DFT results

Pnnm In4Se3(010) on F-43m GaAs(100) by r²SCAN+rVV10 => interface separation energy 0.839 J m⁻², shortest interatomic distance across the interface 2.43 Å, interfacial dipole shift -0.319 eV
R-3m RbErO2(10-11) on I-42d CdGeAs2(110) by r²SCAN+rVV10 => interface separation energy 0.748 J m⁻², shortest interatomic distance across the interface 1.94 Å, interfacial dipole shift -4.13 eV
Pnma Ni2Si(100) on F-43m AlAs(100) by r²SCAN+rVV10 (remark: this method failed a lab check: work of separation) => interface separation energy 2.56 J m⁻²
P63/mmc Ti2AlN(0001) on P-3m1 Nd2O2Se(0001) by r²SCAN+rVV10 (remark: this method failed a lab check: work of separation) => interface separation energy 2.44 J m⁻²
Ga(010) bonded to ε-TaN-type TaN(11−20) by r²SCAN+rVV10 => work of interfacial separation per unit area 1.28 J m⁻², interfacial work of adhesion (bounded above by 2γ of the metal) 1.28 J m⁻², contact angle θ 92 deg, interfacial separation 1.90 Å
hexagonal LaCu2(10-11)/cubic BAs(110) interface by r²SCAN+rVV10 (remark: this method failed a lab check: work of separation) => interface separation energy 2.04 J m⁻²
Nb(110) bonded to Ti2N(101) by r²SCAN+rVV10 => work of interfacial separation per unit area 3.58 J m⁻², interfacial work of adhesion (bounded above by 2γ of the metal) 3.58 J m⁻², contact angle θ 64 deg, interfacial separation 1.89 Å
orthorhombic SrNbO3(010)/fcc Au(110) interface, lattice match 4 by r²SCAN+rVV10 => interface separation energy 1.90 J m⁻², shortest interatomic distance across the interface 2.81 Å, ΔΦ (SrNbO3 relative to Au) -2.60 eV
I41/a AgTcO4(101) on P-31m Li2ZrF6(10-10) by r²SCAN+rVV10 => interface separation energy 0.406 J m⁻², shortest interatomic distance across the interface 2.00 Å, interfacial dipole shift 0.334 eV
Sb(0001) bonded to rock salt-type TaN(001) by r²SCAN+rVV10 => work of interfacial separation per unit area 1.36 J m⁻², interfacial work of adhesion (bounded above by 2γ of the metal) 0.601 J m⁻², contact angle θ 0 deg, interfacial separation 2.69 Å
hcp Os(0001)/rhombohedral Bi(0001) interface by r²SCAN+rVV10 => interface separation energy 1.44 J m⁻², shortest interatomic distance across the interface 2.89 Å, ΔΦ (Os relative to Bi) 1.41 eV
fluorite-type NiSi2(111)/cubic ScAl3(111) interface by r²SCAN+rVV10 => interface separation energy 2.18 J m⁻², shortest interatomic distance across the interface 2.48 Å, ΔΦ (NiSi2 relative to ScAl3) 0.24 eV
Pm-3m LaAlO3(110) on P21/m HfSe3(001) by r²SCAN+rVV10 => interface separation energy 0.45 J m⁻², shortest interatomic distance across the interface 3.30 Å, interfacial dipole shift 0.39 eV
cubic Bi4Si3O12(100)/hexagonal BeO(11-20) interface by r²SCAN+rVV10 => interface separation energy 0.82 J m⁻², shortest interatomic distance across the interface 1.58 Å, interfacial dipole shift -0.64 eV
rhombohedral Bi2Te3(0001)/monoclinic YNbO4(010) interface by r²SCAN+rVV10 => interface separation energy 0.31 J m⁻², shortest interatomic distance across the interface 3.23 Å, interfacial dipole shift -0.22 eV
trigonal TiS2(0001)/InSe(0001) [P-6m2] interface by r²SCAN+rVV10 => interface separation energy 0.243 J m⁻², shortest interatomic distance across the interface 3.45 Å, interfacial dipole shift 0.432 eV
I-42d AgGaS2(101) on P4mm BaTiO3(110), fit 2 by r²SCAN+rVV10 => interface separation energy 0.803 J m⁻², shortest interatomic distance across the interface 1.85 Å, interfacial dipole shift 1.03 eV
rutile RuO2(100)/trigonal SiTe2(01-11) interface by r²SCAN+rVV10 => interface separation energy 1.34 J m⁻², shortest interatomic distance across the interface 1.63 Å, ΔΦ (RuO2 relative to SiTe2) 1.07 eV
hexagonal HfB2(10-11)/orthorhombic AuSn4(010) interface by r²SCAN+rVV10 => interface separation energy 1.88 J m⁻², shortest interatomic distance across the interface 2.34 Å, ΔΦ (HfB2 relative to AuSn4) 0.05 eV
Tl(0001) bonded to β-silicon nitride-type Si3N4(0001) by r²SCAN+rVV10 (remark: this method failed its lab check) => work of interfacial separation per unit area 0.66 J m⁻², interfacial work of adhesion (bounded above by 2γ of the metal) 0.66 J m⁻²
P63/mmc GaSe(0001) on P3121 AlPO4(0001) by r²SCAN+rVV10 => interface separation energy 0.32 J m⁻², shortest interatomic distance across the interface 2.73 Å, interfacial dipole shift -0.84 eV
I-43d Cu15Si4(110) on Pm-3m YZn(110) by r²SCAN+rVV10 => interface separation energy 3.10 J m⁻², shortest interatomic distance across the interface 2.39 Å, ΔΦ (Cu15Si4 relative to YZn) 0.97 eV
tetragonal BaZrN2(001)/tetragonal SnF4(001) interface by r²SCAN+rVV10 => interface separation energy 0.95 J m⁻², shortest interatomic distance across the interface 2.79 Å
fcc Ag(111)/trigonal BaZnO2(0001) interface by r²SCAN+rVV10 (remark: this method failed a lab check: work of separation) => interface separation energy 1.17 J m⁻²